Q: What does r2SCAN+rVV10 shifted to the HSE06 gap give for the barium copper telluride BaCu<sub>2</sub>Te<sub>2</sub> [I4/mmm, #139]?
A: The ordinary refractive index at 589 nm is 3.30 and the refractive index along the c axis at 589 nm is 4.03.

Task: estimate the r2SCAN+rVV10 shifted to the HSE06 gap result for Al<sub>2</sub>SrSiS<sub>6</sub> [C2/c, #15].
Answer: refractive index n<sub>b</sub> at 589 nm 2.11, refractive index n for 589 nm light polarised almost normal to the a–b plane 2.16 and refractive index for 589 nm light polarised at an angle of 5° to the a-axis 2.18

Q: What does r2SCAN+U+rVV10 shifted to the HSE06 gap give for rubidium manganese tribromide [P6<sub>3</sub>/mmc, #194]?
A: The ordinary refractive index at 589 nm is 1.86 and the refractive index along the c axis at 589 nm is 1.88.

Q: What does r2SCAN+U shifted to the HSE06 gap give for the sodium cadmium uranium chloride Na<sub>2</sub>CdUCl<sub>8</sub> [P2/m, #10]?
A: The refractive index for 589 nm light polarised at an angle of 35° to the a-axis is 1.70, the refractive index n<sub>b</sub> at 589 nm is 1.75 and the refractive index at 39° from [001] at a wavelength of 589 nm is 1.77.

Task: estimate the r2SCAN+U shifted to the HSE06 gap result for the cesium potassium molybdenum fluoride Cs<sub>2</sub>KMo<sub>3</sub>F<sub>12</sub> [R-3m, #166].
Answer: ordinary refractive index at 589 nm 1.55 and refractive index along the c axis at 589 nm 1.59

Q: What does r2SCAN+rVV10 shifted to the HSE06 gap give for the thallium thulium bismuth selenide Tl<sub>3</sub>TmBi<sub>2</sub>Se<sub>6</sub> [C2/m, #12]?
A: The refractive index n<sub>b</sub> at 589 nm is 4.44, the RI (589 nm, ⊥ bc plane) is 4.47 and the refractive index along the c axis at 589 nm is 4.68.

Q: What does r2SCAN shifted to the HSE06 gap give for calcium hexafluoroplatinate(IV) [P-31c, #163]?
A: The ordinary refractive index at 589 nm is 1.60 and the refractive index along the c axis at 589 nm is 1.62.

Task: estimate the r2SCAN+rVV10 shifted to the HSE06 gap result for the barium gold phosphide Ba<sub>8</sub>AuP<sub>5</sub> [I-4, #82].
Answer: ordinary refractive index at 589 nm 3.96 and refractive index along the c axis at 589 nm 3.69